{"compound": "Pb2CdSeTe2", "space_group": "I4mm", "method": "DFT-r2SCAN", "unit-cell volume [Å³]": 370.9, "number of formula units Z": 2, "volume per atom [Å³]": 30.91}
{"compound": "trigonal AlVO4", "space_group": "P3121", "method": "DFT-PBEsol", "unit cell volume (Z = 3) [Å³]": 299.5, "volume per atom [Å³]": 16.64}
{"compound": "Sr3CaHf4Sb8", "space_group": "R-3m", "method": "DFT-PBEsol", "unit cell volume (hexagonal axes) [Å³]": 1364, "number of atoms in the cell": 48}
{"compound": "orthorhombic CaZrF6", "space_group": "Cmme", "method": "DFT-r2SCAN", "volume of the conventional unit cell [Å³]": 409.3, "number of formula units Z": 4}